Computed values

## RbAgNpTe$_{3}$ (Cmcm)
r2SCAN+rVV10 results
occupied Np 5f band center relative to the valence band maximum: -0.88 eV
Te 5s PDOS per atom integrated over occupied states: 1.7
occupied Te 5s band center relative to the valence band maximum: -10.23 eV
Te 5p PDOS per atom integrated over occupied states: 4.6
occupied Te 5p band center relative to the valence band maximum: -1.67 eV

## CrAsS$_{3}$ (Pnma)
r2SCAN+rVV10 results
occupied S 3p band center relative to the valence band maximum: -3.17 eV

## K2AgPS4 (P-1)
r2SCAN+rVV10 results
occupied S 3p band center relative to the valence band maximum: -2.38 eV

## Cs$_{2}$LiAcCl$_{6}$ (Fm$\bar{3}$m)
r2SCAN+rVV10 results
occupied Cl 3p band center relative to the valence band maximum: -0.90 eV

## Cs$_{2}$EuBr$_{2}$Cl$_{2}$ (I4/mmm)
r2SCAN+rVV10 results
occupied Br 4p band center relative to the valence band maximum: -4.35 eV
Cl 3p PDOS per atom integrated over occupied states: 5.5
occupied Cl 3p band center relative to the valence band maximum: -5.64 eV

## AuTeBr$_{7}$ (P$\bar{1}$)
r2SCAN+rVV10 results
occupied Br 4p band center relative to the valence band maximum: -1.76 eV

## InTiSnCl$_{6}$ (C2)
r2SCAN+U+rVV10 results
occupied Sn 5s band center relative to the valence band maximum: -5.24 eV
Sn 5p PDOS per atom integrated over occupied states: 1.4
Cl 3p PDOS per atom integrated over occupied states: 5.4
occupied Cl 3p band center relative to the valence band maximum: -3.37 eV

## K2MgInCl6 (R-3m)
r2SCAN+rVV10 results
occupied Cl 3p band center relative to the valence band maximum: -2.78 eV

## Cs2Pb3S4 (C2/c)
r2SCAN+rVV10 results
occupied S 3p band center relative to the valence band maximum: -1.78 eV

## Rb$_{2}$ZrAs$_{2}$ (Ibam)
r2SCAN+rVV10 results
occupied As 4p band center relative to the valence band maximum: -1.58 eV

## Ag$_{2}$AuNpCl$_{8}$ (P$\bar{1}$)
r2SCAN+U results
occupied Np 5f band center relative to the valence band maximum: -1.92 eV
Cl 3p PDOS per atom integrated over occupied states: 5.4
occupied Cl 3p band center relative to the valence band maximum: -2.99 eV

## RbGa$_{3}$I$_{4}$ (Cmmm)
r2SCAN+rVV10 results
occupied I 5p band center relative to the valence band maximum: -2.12 eV